crystal & space group & system & method & remark & result \\
\hline
film of ScSi on Si(001), with Zr segregation & - & - & r²SCAN & - & interfacial energy 0.62 J/m² \\
CuPd$_5$Y$_2$ & Pbam, No. 55 & - & r²SCAN & - & Bader volume averaged over Y sites 13.2 Å3; Bader volume averaged over Pd sites 18.8 Å3; Bader volume averaged over Cu sites 14.3 Å3 \\
VNb$_3$O$_{10}$ & Pm, No. 6 & - & r2SCAN+D3(BJ) & - & softest optical mode frequency at q = 0 (negative if unstable) -69.24 cm⁻¹ \\
Sc2NiGa & P4/mmm & - & MACE-MPA-0 (machine-learned potential) & - & Hill shear modulus 41.96 GPa; aggregate Young's modulus Y (VRH) 108.0 GPa; elastic stiffness coefficient c$_{11}$ 130.8 GPa; elastic stiffness coefficient c$_{12}$ 64.07 GPa; elastic stiffness coefficient c$_{13}$ 64.21 GPa; elastic stiffness coefficient c$_{33}$ 113.1 GPa \\
ordered Mg$_{0.25}$Zn$_{0.75}$S & I$\bar{4}$2m, No. 121 & $\mathrm{S_{i}}$ center, defect formation energy minimized over growth conditions & r2SCAN with HSE06 band edges & - & defect formation energy of the +2 charge state for E$_F$ at the valence band edge 1.06 eV; defect formation energy of the +1 charge state for E$_F$ at the valence band edge 1.33 eV; defect formation energy of the 0 charge state for E$_F$ at the valence band edge 1.88 eV; defect formation energy of the -2 charge state for E$_F$ at the valence band edge 8.60 eV \\
ordered CuGaTe$_{1.5}$S$_{0.5}$ & C2, No. 5 & self-trapped hole (STH) & r2SCAN+rVV10 & no self-trapped carrier was found & E$_{ST}$ 0.00 eV \\
anti-ThCr2Si2-type La$_2$BiO$_2$(101) contact on α-Li$_3$N(11$\bar{2}$0) & - & - & r2SCAN+rVV10 with HSE06 band edges & this method failed a lab check: a barrier's change between two metals on one substrate & E$_c$ − E$_F$ at the interface 0.486 eV; E$_F$ − E$_v$ at the interface 1.52 eV \\
SnV2Br6 & P2/m & - & r²SCAN & - & max. atomic moment 2.51 μ_B; spontaneous magnetization 0.00 T; min(E$_{non}$-FM) − E$_{FM}$ -95 meV per magnetic atom \\
AgAlO2 & P63/mmc & +2.25% shear strain between [11-20] and [0001] & r²SCAN & - & softest optical mode frequency at q = 0 (negative if unstable) 48.79 cm⁻¹; directionally averaged lattice thermal conductivity κ$_L$ at room temperature 42.82 W/(m·K); κ$_L$ (⊥ c, 300 K) 45.54 W/(m·K); κ$_{ph}$ ∥ c at room temperature 37.37 W/(m·K); mean κ$_{lat}$ of the monoisotopic crystal at room temperature 43.39 W/(m·K) \\
A15 NiV$_3$ & - & $\mathrm{Nb_{V}}$ center, 1/24 substitution & r2SCAN+SOC & - & density of states within about 0.4 eV of the Fermi energy 1.265 states/eV per atom \\
Al$_2$Ag$_2$GeS$_6$ & C2/m, No. 12 & - & r²SCAN & - & E$_f$ -0.68 eV atom⁻¹ \\
V3Ta2MoC6 & P4mm & - & SevenNet-0 (machine-learned potential) & - & softest optical mode frequency at q = 0 (negative if unstable) 40.76 cm⁻¹ \\
MoY$_3$O$_7$ & C222$_1$, No. 20 & - & r2SCAN+U & - & Curie point temperature 8.2 K; mean-field transition temperature T$_{MF}$ 23 K; Curie–Weiss θ 23 K; magnon bandwidth 26 meV; spin-wave exchange stiffness D 19 meV Å²; exchange stiffness parameter 0.05 pJ/m \\
R-3m Bi(0001) on R-3m RbLuO2(10-14) & - & - & r2SCAN+rVV10 & - & shortest interfacial contact distance 3.14 Å; interface dipole Δ 1.12 eV \\
TiNa$_2$TeO$_6$ & R$\bar{3}$, No. 148 & - & HSE & - & calculated energy gap 3.68 eV \\
Ag$_4$ZrY & P4/mmm, No. 123 & - & r²SCAN & - & principal component of the electric field gradient at the yttrium site 1.27 ×10²¹ V/m²; Y-site field-gradient asymmetry parameter 0.00; principal component of the electric field gradient at the zirconium site 3.02 ×10²¹ V/m²; Zr-site field-gradient asymmetry parameter 0.00; Zr quadrupolar coupling magnitude 12.9 MHz; maximum zirconium nuclear quadrupole resonance (NQR) frequency 3.86 MHz \\
GaCdSc & P$\bar{6}$m2, No. 187 & - & GGA-PBEsol & - & softest optical mode frequency at q = 0 (negative if unstable) 61.37 cm⁻¹; reflectivity at 589 nm 48.18 %; index of refraction at 589 nm 3.215; extinction coefficient k at 589 nm 2.655; index of refraction at 193 nm 0.709; extinction coefficient k at 193 nm 2.087 \\
MgNi2In & P4/mmm & - & PBEsol+DMFT & - & maximum dynamically screened moment of a d shell in the paramagnetic state 0.071 μ_B; instantaneous d-shell moment (maximum over sites) 0.908 μ_B; quasiparticle mass renormalisation 1.293 \\
ordered Mg$_2$PCl$_{0.5}$I$_{0.5}$ & R$\bar{3}$m, No. 166 & - & HSE & - & calculated direct band gap 2.442 eV \\
NdB4 & P4/mbm & - & r²SCAN & - & ρλ product along the least favorable axis 47.0 ×10⁻¹⁶ Ω m² \\
SrAg$_3$Cs$_4$F$_{12}$ & Im$\bar{3}$m, No. 229 & - & r²SCAN & - & principal component of the electric field gradient at the cesium site 5.33 ×10²¹ V/m²; Cs-site field-gradient asymmetry parameter 0.00; Cs quadrupolar coupling magnitude 0.442 MHz; maximum cesium nuclear quadrupole resonance (NQR) frequency 0.095 MHz; principal component of the electric field gradient at the silver site 4.04 ×10²¹ V/m²; Ag-site field-gradient asymmetry parameter 0.00 \\
ZnCu$_2$SiTeSe$_3$(11$\bar{1}$) surface & Cm, No. 8 & a half-occupied layer of Zn termination above Se & r²SCAN & - & average surface energy 0.44 J/m²; isotropic part of the mean tensile surface stress -0.4 N/m \\
KIn$_3$Cr$_2$O$_{14}$H$_6$ & R$\bar{3}$m, No. 166 & - & r²SCAN & - & electronic contribution to the dielectric constant 3.13; ionic permittivity 4.32; refractive index 1.77; Δn 0.023; sub-bandgap reflectance 0.077; high-frequency polarizability α$_∞$ 31.0 Å³ per formula unit \\
V5Fe3 & P4/mmm & - & r²SCAN & - & E$_f$ -0.08 eV atom⁻¹ \\